[r²SCAN with the gap of VASP's G₀W₀@r²SCAN, with independent particles] 9R-BaMnO3, gap: G0W0, wavelength: 365, period: 100, width: 30, height: 150: film refractive index at 365 nm = 2.93, film extinction coefficient at 365 nm = 0.03